Simulation summary

[GGA-PBEsol] ZnZrH6 in R-3m: unit cell volume (hexagonal axes) = 158.9 Å³, number of formula units Z = 3, volume per atom = 6.619 Å³
[MACE-MPA-0 (machine-learned potential)] Ta4Mo3 in I4/mmm: unit cell volume = 238.5 Å³, number of formula units Z = 2, volume per atom = 17.03 Å³
[r²SCAN] CaTaSiO5 in C2/c: unit cell volume = 394.9 Å³, number of atoms in the cell = 32
[r2SCAN+rVV10] Fe4Br2Cl13 in P1: unit cell volume (19 atoms) = 470.2 Å³
[PBE+D3(BJ)] TiReS3Se in P3m1: unit cell volume = 110.5 Å³, number of formula units Z = 1, volume per atom = 18.42 Å³
[r2SCAN+rVV10] Ca2Mn3ReO16 in Cm: unit cell volume = 634.6 Å³, number of formula units Z = 2, volume per atom = 14.42 Å³
[GGA-PBEsol] Y3AlSi5 in I41md: unit cell volume = 687.2 Å³, number of atoms in the cell = 36
[r²SCAN] Cu2TaAl in Cm: unit cell volume (Z = 38) = 2075 Å³
[r²SCAN] post-perovskite magnesium metagermanate in Cmcm: unit cell volume = 181.9 Å³, number of atoms in the cell = 20, volume per atom = 9.095 Å³
[optPBE-vdW] Mg4Ta2Pd3Ir3 in P4/mmm: unit cell volume (Z = 1) = 191.5 Å³
[r²SCAN] Si3GeSn2 in P3m1: unit cell volume (12 atoms) = 300.4 Å³, volume per atom = 25.03 Å³
[GGA-PBEsol] TiZrO4 in Cmmm: unit cell volume = 138.4 Å³, number of atoms in the cell = 12, volume per atom = 11.53 Å³
[r2SCAN+rVV10] KNi3P in I4mm: unit cell volume (10 atoms) = 147.1 Å³
[r²SCAN] Y15ScZr16O56 in R-3m: unit cell volume (hexagonal axes) = 3450 Å³, number of atoms in the cell = 264
[LDA] AcTeSe in P4/nmm: unit cell volume (6 atoms) = 175.3 Å³
[PET-OMAD-S (machine-learned potential)] AlGa2N3 in Cmc21: unit cell volume (Z = 4) = 265.8 Å³, volume per atom = 11.07 Å³
[AM05] Li2InPb in Fm-3m: unit cell volume (16 atoms) = 322.1 Å³
[r2SCAN+rVV10] zinc-blende cadmium telluride: unit cell volume (8 atoms) = 278.5 Å³
[r²SCAN] Ba4Fe4O9F2 in C2: unit cell volume (Z = 2) = 530.9 Å³
[LAK] LaYAl2O6 in Imm2: unit cell volume = 215.3 Å³, number of atoms in the cell = 20
[LDA] monoclinic trinickel tetraselenide: unit cell volume = 217.7 Å³, number of atoms in the cell = 14
[LDA] W5MnB18 in P3m1: unit cell volume = 209.0 Å³, number of formula units Z = 1, volume per atom = 8.710 Å³
[MACE-MPA-0 (machine-learned potential)] SrLaNb2O6 in I-42m: unit cell volume = 267.9 Å³, number of atoms in the cell = 20, volume per atom = 13.39 Å³
[r²SCAN] Ti2CoAl3 in Cmmm (remark: doubtful): unit cell volume = 178.2 Å³, number of atoms in the cell = 12
[r2SCAN+rVV10] NiScAlS4 in Cm: unit cell volume = 245.8 Å³, number of formula units Z = 2
[r2SCAN+D3(BJ)] antimony oxysulfide in P4/nmm: unit cell volume = 196.6 Å³, number of formula units Z = 2, volume per atom = 19.66 Å³
[PBE+D3] BaMnF4 in Cmc21: unit cell volume = 387.6 Å³, number of atoms in the cell = 24
[r²SCAN] Ca3InP3 in Pnma: unit cell volume = 675.6 Å³, number of atoms in the cell = 28, volume per atom = 24.13 Å³
[PET-OMat-S+D3(BJ) (machine-learned potential)] CsScS2 in P-3m1: unit cell volume (Z = 1) = 101.4 Å³, volume per atom = 25.36 Å³
[rVV10] Al4TeSe2S in Pm: unit cell volume = 213.6 Å³, number of formula units Z = 1
[r²SCAN] BeZnSn2Sb4 in I-4: unit cell volume (16 atoms) = 477.8 Å³
[LDA] ordered Mg0.25Cd0.25Zn0.5 in I4/mmm: unit cell volume (8 atoms) = 131.5 Å³